Simulation summary

evGW0 predicts that defect chalcopyrite zinc thiogallate (at the r²SCAN equilibrium geometry) has a calculated direct band gap of 4.17 eV. HSE06 gives bismuth oxyselenide (No. 139) a calculated direct band gap of 2.13 eV and a calculated band gap in the presence of spin-orbit coupling of 0.83 eV. HSE06 gives CsKNi(CN)4 (C2/c) a calculated direct band gap of 5.20 eV and a calculated band gap in the presence of spin-orbit coupling of 5.16 eV. HSE06 gives Heusler Ru$_2$TaGa (No. 225) a calculated direct band gap of 0.76 eV and a calculated band gap in the presence of spin-orbit coupling of 0.25 eV. HSE06 predicts that Na$_5$Cu$_7$O$_6$ (No. 71) has a calculated direct band gap of 2.49 eV, a volumetric mass density of 4.04 g/cm^3 and an energy above the convex hull of competing phases of 24 meV/atom. HSE06 predicts that Ga$_2$V$_4$O$_9$ (No. 15) has a calculated direct band gap of 2.42 eV. Experiment gives NbS2Cl2 (C2/m) a band gap of 1.89 eV (single crystal, 298 K, indirect, optical absorption). HSE06 predicts that NbS$_2$Cl$_2$ (No. 12) has a calculated direct band gap of 2.40 eV and a calculated band gap in the presence of spin-orbit coupling of 2.40 eV. HSE06 gives YZrONS (No. 164) a calculated direct band gap of 2.86 eV. r²SCAN gives tarbuttite (zinc hydroxyphosphate) a calculated direct band gap of 4.08 eV. HSE06 predicts that LaGaSi5N8 (Cm) has a calculated direct band gap of 4.38 eV, a calculated band gap in the presence of spin-orbit coupling of 4.33 eV, a volumetric mass density of 4.17 g/cm^3 and an energy above the convex hull of competing phases of 70 meV/atom. HSE06 gives guanine (No. 14) a calculated direct band gap of 4.33 eV and a calculated band gap in the presence of spin-orbit coupling of 4.33 eV. In experiments on AgO (P21/c), the band gap is 0.7 eV (monoclinic) and the density is 7.5 g/cm³ (298 K). HSE06 predicts that monoclinic silver(I,III) oxide has a calculated direct band gap of 1.35 eV, a calculated band gap in the presence of spin-orbit coupling of 1.07 eV, a volumetric mass density of 7.35 g/cm^3 and an energy above the convex hull of competing phases of 150 meV/atom. HSE06 gives Li5InTe3 (P-3m1) a calculated direct band gap of 1.95 eV and a calculated band gap in the presence of spin-orbit coupling of 0.82 eV. r²SCAN+U predicts that ScMoO$_2$ (No. 15) has a calculated direct band gap of 0.58 eV. B3LYP gives tetragonal potassium dioxide a calculated direct band gap of 2.76 eV. HSE06 gives Cs4BeBiAs (P21/m) a calculated direct band gap of 1.54 eV and a calculated band gap in the presence of spin-orbit coupling of 1.19 eV. Measurements on YScO3 (amorphous) find a band gap of 6.0 eV (film). GW (G0W0 from r²SCAN) gives yttrium scandate (No. 62) a calculated direct band gap of 7.16 eV, a VBM quasiparticle weight Z of 0.77, a renormalisation factor Z at the conduction-band minimum of 0.80, a calculated band gap in the presence of spin-orbit coupling of 7.12 eV and a calculated E$_g$^dir (with SOC) of 7.15 eV. HSE06 predicts that Ge$_2$N$_3$H (No. 36) has a calculated direct band gap of 4.74 eV and a calculated band gap in the presence of spin-orbit coupling of 4.56 eV. HSE06 gives Na$_2$TeI$_6$ (No. 70) a calculated direct band gap of 2.55 eV and a calculated band gap in the presence of spin-orbit coupling of 2.13 eV. HSE06 predicts that ordered Mg$_{0.2}$Hg$_{0.4}$Cd$_{0.4}$Se (No. 119) has a calculated direct band gap of 0.97 eV. HSE06 gives LiGa$_2$Al$_4$SnAs$_7$ (No. 160) a calculated direct band gap of 1.59 eV. HSE06 gives BiAs2P7 (P21/c) a calculated direct band gap of 2.37 eV, a calculated band gap in the presence of spin-orbit coupling of 2.17 eV and a volumetric mass density of 3.29 g/cm^3. HSE06 gives KTlSiSeS$_2$ (No. 12) a calculated direct band gap of 2.99 eV, a calculated band gap in the presence of spin-orbit coupling of 2.61 eV and a calculated E$_g$^dir (with SOC) of 2.81 eV. r²SCANh predicts that Li₂TiMoO₆ (#146) has a calculated direct band gap of 4.45 eV, a calculated band gap in the presence of spin-orbit coupling of 4.40 eV, a volumetric mass density of 4.06 g/cm^3 and an energy above the convex hull of competing phases of 56 meV/atom. HSE06 gives Hf3PTe3 (I4132) a calculated direct band gap of 0.27 eV and a calculated band gap in the presence of spin-orbit coupling of 0.00 eV. When Tl2SnS3 (C2/m) is measured, the band gap is 1.44 eV (monoclinic). G0W0 from r²SCAN predicts that Tl2SnS3 (C2/m) (on the r2SCAN+rVV10 structure) has a calculated direct band gap of 1.88 eV. HSE06 predicts that Ce$_5$Zr$_2$O$_{12}$ (No. 12) has a calculated direct band gap of 0.23 eV. HSE06 gives PbGa₂UBr₈ (#10) a calculated direct band gap of 2.11 eV. HSE06 predicts that RbCuIrCl$_6$ (No. 5) has a calculated direct band gap of 1.80 eV and a calculated band gap in the presence of spin-orbit coupling of 1.68 eV. HSE06 predicts that K$_3$NpF$_8$ (No. 139) has a calculated direct band gap of 3.43 eV. HSE06 gives In$_{15}$IrO$_{24}$ (No. 5) a calculated direct band gap of 0.68 eV, a volumetric mass density of 7.39 g/cm^3 and an energy above the convex hull of competing phases of 28 meV/atom. HSE06 gives BiGaTe (No. 8) a calculated direct band gap of 0.84 eV, a calculated band gap in the presence of spin-orbit coupling of 0.08 eV and a calculated E$_g$^dir (with SOC) of 0.35 eV.